Computed values

[r2SCAN, from the optical spectrum] HfTaB4 (P6/mmm), wavelength: 633, thickness: 10: plasma energy of the free electrons = 7.43 eV
[r2SCAN+rVV10, from the optical spectrum] monoclinic Ta3Co2B3Te (C2/m, No. 12), wavelength: 633, thickness: 10: plasma energy of the free electrons = 2.49 eV
[r2SCAN, from the optical spectrum] hexagonal SnTaS2 (P63/mmc, No. 194): plasma energy of the free electrons = 4.31 eV
[r2SCAN+rVV10, from the optical spectrum] orthorhombic LiRaPo3 (Cmcm, No. 63): plasma energy of the free electrons = 5.57 eV
[r2SCAN, from the optical spectrum] orthorhombic YNiSi3 (Cmmm, No. 65): plasma energy of the free electrons = 4.19 eV
[r2SCAN, from the optical spectrum] CaZn3Ga2 (P6/mmm): plasma energy of the free electrons = 6.48 eV
[r2SCAN, from the optical spectrum] cubic CaPtSn (F-43m, No. 216): plasma energy of the free electrons = 5.18 eV
[r2SCAN, from the optical spectrum] tetragonal InBi (indium bismuthide) (P4/nmm, No. 129): plasma energy of the free electrons = 3.31 eV
[r2SCAN, from the optical spectrum] tetragonal SrMgCd3 (I-4m2, No. 119): plasma energy of the free electrons = 6.21 eV
[r2SCAN, from the optical spectrum] hexagonal YSc2Te3 (P63/mmc, No. 194): plasma energy of the free electrons = 3.26 eV
[r2SCAN+rVV10, from the optical spectrum] hexagonal Sc2InN (P63/mmc, No. 194): plasma energy of the free electrons = 4.35 eV
[r2SCAN, from the optical spectrum] Nb5N7 (C2/m): plasma energy of the free electrons = 4.45 eV
[r2SCAN, from the optical spectrum] tetragonal KSrBiBr2 (P4/nmm, No. 129): plasma energy of the free electrons = 4.14 eV
[r2SCAN, from the optical spectrum] tetragonal CaNi2Si2 (I4/mmm, No. 139): plasma energy of the free electrons = 5.51 eV
[r2SCAN, from the optical spectrum] 1T-tantalum carbosulfide (P-3m1, No. 164): plasma energy of the free electrons = 4.14 eV
[r2SCAN+rVV10, from the optical spectrum] tetragonal YGaGe (I41md, No. 109): plasma energy of the free electrons = 2.69 eV
[r2SCAN, from the optical spectrum] tetragonal Hf4ZnSi (P4/mcc, No. 124), wavelength: 1064, thickness: 10: plasma energy of the free electrons = 3.38 eV
[r2SCAN, from the optical spectrum] LuCoGa5 (P4/mmm): plasma energy of the free electrons = 4.86 eV
[r2SCAN+rVV10, from the optical spectrum] trigonal Ba5Au4Te3 (P-3m1, No. 164): plasma energy of the free electrons = 1.66 eV
[r2SCAN, from the optical spectrum] hexagonal PbTaSe2 (P-6m2, No. 187): plasma energy of the free electrons = 4.45 eV
[r2SCAN+rVV10, from the optical spectrum] tetragonal SrSbTe2 (P4/mmm, No. 123): plasma energy of the free electrons = 6.76 eV
[r2SCAN, from the optical spectrum] LiPdBi (F-43m): plasma energy of the free electrons = 6.76 eV
[r2SCAN, from the optical spectrum] LiReO3 (R3c): plasma energy of the free electrons = 2.13 eV
[r2SCAN+rVV10, from the optical spectrum] orthorhombic NaBaPo3 (Cmcm, No. 63): plasma energy of the free electrons = 4.81 eV
[r2SCAN, from the optical spectrum] hexagonal LiZnGa (P-6m2, No. 187): plasma energy of the free electrons = 7.02 eV
[PBEsol, from the optical spectrum] tetragonal K2MgPd2 (P4/nmm, No. 129), wavelength: 633, thickness: 10: plasma energy of the free electrons = 4.27 eV
[r2SCAN+rVV10, from the optical spectrum] cubic AuAlSi (F-43m, No. 216): plasma energy of the free electrons = 4.91 eV
[r2SCAN+rVV10, from the optical spectrum] hexagonal Pt4CuBi4 (P-6m2, No. 187): plasma energy of the free electrons = 6.07 eV
[r2SCAN+rVV10, from the optical spectrum] tetragonal AgGaCl5 (I-4, No. 82): plasma energy of the free electrons = 2.12 eV
[r2SCAN, from the optical spectrum] tetragonal Li2InSn2 (I4/mmm, No. 139): plasma energy of the free electrons = 7.67 eV
[PBEsol, from the optical spectrum] tetragonal CaTl2Pb (I4/mmm, No. 139), wavelength: 633, thickness: 10: plasma energy of the free electrons = 5.87 eV
[r2SCAN, from the optical spectrum] Li2AgGa3 (I41/amd): plasma energy of the free electrons = 5.56 eV